DFT results

half-Heusler LiInSn (space group F-43m) by PBEsol+SOC → ρ(300 K) 20.0 μΩ cm
CoPtIrO6 (space group P-31c) by r2SCAN+U → atomic volume 10.9 Å^3/atom